DFT results

r²SCAN+U and HSE06 predicts that BaFe<sub>2</sub>P<sub>2</sub>O<sub>8</sub> (No. 1) (remark: signs depend on the cell's orientation) has a piezoelectric coefficient d<sub>11</sub> of 1.4 pC/N, a piezoelectric coefficient d<sub>12</sub> of -0.8 pC/N, a piezoelectric coefficient d<sub>13</sub> of -0.6 pC/N, a piezoelectric coefficient d<sub>14</sub> of 2.2 pC/N, a piezoelectric coefficient d<sub>15</sub> of 1.3 pC/N and a piezoelectric coefficient d<sub>16</sub> of -1.9 pC/N.

r²SCAN+rVV10 and r²SCAN gives BaGa2GeSe6 (P1) (remark: signs depend on the cell's orientation) a piezoelectric coefficient d<sub>31</sub> of 2.2 pC/N, a piezoelectric coefficient d<sub>32</sub> of 1.2 pC/N, a piezoelectric coefficient d<sub>33</sub> of -8.4 pC/N, a piezoelectric coefficient d<sub>34</sub> of -16.1 pC/N, a piezoelectric coefficient d<sub>35</sub> of 7.3 pC/N and a piezoelectric coefficient d<sub>36</sub> of -7.5 pC/N.

r²SCAN+rVV10 and r²SCAN gives monoclinic BeHgTe2 (Cm, No. 8) (remark: signs depend on the cell's orientation) a piezoelectric coefficient d<sub>31</sub> of -0.2 pC/N, a piezoelectric coefficient d<sub>32</sub> of -2.1 pC/N, a piezoelectric coefficient d<sub>33</sub> of 1.6 pC/N and a piezoelectric coefficient d<sub>35</sub> of -4.0 pC/N.

r²SCAN+rVV10 and r²SCAN gives Bi<sub>4</sub>Au<sub>3</sub>Y<sub>3</sub> (No. 220) (remark: signs depend on the cell's orientation) a piezoelectric coefficient d<sub>14</sub> of -19.2 pC/N.

r²SCAN+rVV10 and r²SCAN predicts that PdP<sub>2</sub>S<sub>6</sub> (No. 5) (remark: signs depend on the cell's orientation) has a piezoelectric coefficient d<sub>14</sub> of -4.2 pC/N, a piezoelectric coefficient d<sub>16</sub> of -7.4 pC/N, a piezoelectric coefficient d<sub>21</sub> of -3.5 pC/N, a piezoelectric coefficient d<sub>22</sub> of 3.6 pC/N, a piezoelectric coefficient d<sub>23</sub> of 0.0 pC/N and a piezoelectric coefficient d<sub>25</sub> of -3.1 pC/N.

r²SCAN+U and HSE06 gives Cr<sub>3</sub>WP<sub>6</sub>O<sub>24</sub> (No. 1) (remark: signs depend on the cell's orientation) a piezoelectric coefficient d<sub>11</sub> of 5.8 pC/N, a piezoelectric coefficient d<sub>12</sub> of 0.1 pC/N, a piezoelectric coefficient d<sub>13</sub> of -4.7 pC/N, a piezoelectric coefficient d<sub>14</sub> of -9.0 pC/N, a piezoelectric coefficient d<sub>15</sub> of -6.4 pC/N and a piezoelectric coefficient d<sub>16</sub> of 0.3 pC/N.

r²SCAN gives Aurivillius-phase strontium bismuth niobium oxide (No. 36) (remark: signs depend on the cell's orientation) a piezoelectric coefficient d<sub>15</sub> of 26.5 pC/N, a piezoelectric coefficient d<sub>24</sub> of 115 pC/N, a piezoelectric coefficient d<sub>31</sub> of -4.5 pC/N, a piezoelectric coefficient d<sub>32</sub> of 13.1 pC/N and a piezoelectric coefficient d<sub>33</sub> of 30.4 pC/N.

r²SCAN+U and HSE06 predicts that TiFe<sub>2</sub>Ca<sub>3</sub>O<sub>8</sub> (No. 4) (remark: signs depend on the cell's orientation) has a piezoelectric coefficient d<sub>34</sub> of 2.2 pC/N and a piezoelectric coefficient d<sub>36</sub> of 0.1 pC/N.

r²SCAN+rVV10 and r²SCAN gives SbBO3 (Cc) (remark: signs depend on the cell's orientation) a piezoelectric coefficient d<sub>31</sub> of 7.0 pC/N, a piezoelectric coefficient d<sub>32</sub> of 6.3 pC/N, a piezoelectric coefficient d<sub>33</sub> of -49.3 pC/N and a piezoelectric coefficient d<sub>35</sub> of 11.2 pC/N.

r²SCAN+U and HSE06 gives InGeMoO<sub>6</sub> (No. 102) (remark: signs depend on the cell's orientation) a piezoelectric coefficient d<sub>15</sub> of 7.1 pC/N, a piezoelectric coefficient d<sub>31</sub> of 0.5 pC/N and a piezoelectric coefficient d<sub>33</sub> of -1.6 pC/N.

r²SCAN+rVV10 and r²SCAN predicts that Zn2Sn2SbP3 (C2) (remark: signs depend on the cell's orientation) has a piezoelectric coefficient d<sub>34</sub> of 0.4 pC/N and a piezoelectric coefficient d<sub>36</sub> of 0.6 pC/N.

r²SCAN predicts that ZrLa<sub>2</sub>SrO<sub>6</sub> (No. 146) (remark: signs depend on the cell's orientation) has a piezoelectric coefficient d<sub>11</sub> of -1.9 pC/N, a piezoelectric coefficient d<sub>14</sub> of 0.2 pC/N, a piezoelectric coefficient d<sub>15</sub> of -7.4 pC/N, a piezoelectric coefficient d<sub>22</sub> of -1.2 pC/N, a piezoelectric coefficient d<sub>31</sub> of 0.3 pC/N and a piezoelectric coefficient d<sub>33</sub> of -10.6 pC/N.

r²SCAN gives Be<sub>2</sub>TeSe (No. 115) (remark: signs depend on the cell's orientation) a piezoelectric coefficient d<sub>15</sub> of -4.8 pC/N and a piezoelectric coefficient d<sub>31</sub> of -2.3 pC/N.

r²SCAN and HSE06 predicts that Y<sub>11</sub>Gd<sub>5</sub>O<sub>24</sub> (No. 1) (remark: signs depend on the cell's orientation) has a piezoelectric coefficient d<sub>21</sub> of 0.0 pC/N, a piezoelectric coefficient d<sub>22</sub> of -0.2 pC/N, a piezoelectric coefficient d<sub>23</sub> of 0.0 pC/N, a piezoelectric coefficient d<sub>24</sub> of 0.0 pC/N, a piezoelectric coefficient d<sub>25</sub> of 0.0 pC/N and a piezoelectric coefficient d<sub>26</sub> of 0.1 pC/N.

r²SCAN+rVV10 and r²SCAN gives W2SeS3 (Pm) (remark: signs depend on the cell's orientation) a piezoelectric coefficient d<sub>31</sub> of 0.0 pC/N, a piezoelectric coefficient d<sub>32</sub> of 0.0 pC/N, a piezoelectric coefficient d<sub>33</sub> of -1.1 pC/N and a piezoelectric coefficient d<sub>35</sub> of -0.1 pC/N.

r²SCAN and HSE06 predicts that Na<sub>3</sub>GdC<sub>3</sub>O<sub>9</sub> (No. 40) (remark: signs depend on the cell's orientation) has a piezoelectric coefficient d<sub>15</sub> of -3.2 pC/N, a piezoelectric coefficient d<sub>24</sub> of -6.2 pC/N, a piezoelectric coefficient d<sub>31</sub> of -1.6 pC/N, a piezoelectric coefficient d<sub>32</sub> of -2.4 pC/N and a piezoelectric coefficient d<sub>33</sub> of 3.5 pC/N.